We ran r2SCAN+U on ZrVO4 (space group P2/c) (at 300 K) and found that its cutoff frequency for 50% of the phonon heat transport is 97 cm^-1 and its cutoff frequency for 90% of the phonon heat transport is 291 cm^-1. When monoclinic ordered WGe0.75Si1.25 (space group Cm, No. 8) (ε_biax = +1.2% in the (010) plane) is calculated with r2SCAN, the average volume per atom is 14.3 A^3/atom. We ran HSE06 on V_{Si} in orthorhombic barium disilicide (space group Pnma, No. 62) (4c site (0.41, 0.25, 0.59)) and found that its (2+/+) thermodynamic transition level above the valence band edge is 0.29 eV, its (2+/+) thermodynamic transition level below the conduction band edge is 0.99 eV, its (+/0) thermodynamic transition level above the valence band edge is 0.58 eV and its (+/0) thermodynamic transition level below the conduction band edge is 0.70 eV. We ran r2SCAN on O 1s in cubic Hf6 O1 Zn6 (space group Fd-3m, No. 227) (reference: IrO2, in space group 136) and found that its core-level binding energy referenced to the Fermi level is 531.75 eV, its core-level shift (CLS) is 1.75 eV, its core-level shift in the initial-state approximation is 1.22 eV and its core-level shift due to final-state effects is 0.53 eV. We ran linear response in r2SCAN on tetragonal N4 Y1 Zr4 (space group I4/m, No. 87) and found that its electron-phonon mass enhancement parameter λ is 0.56. We ran r2SCAN+U on Ni2PtF8 (space group C2/m) and found that its conduction-band effective mass is 3.40 m₀. When cubic Co1 Ru7 (space group Fm-3m, No. 225) is calculated with PBEsol, the average volume per atom is 13.0 A^3/atom. We ran r2SCAN on SrLaAg2Ge2 (space group P-3m1) and found that its bare plasma frequency ωpl is 2.95 eV, its vF,rms is 4.21 ×10⁵ m/s, its ρ0λ product is 25.9 ×10⁻¹⁶ Ω m², its lowest free-carrier plasma energy is 1.27 eV, its maximum Drude plasma frequency is 3.50 eV and its product of resistivity and electron mean free path along the most favourable axis is 18.5 ×10⁻¹⁶ Ω m².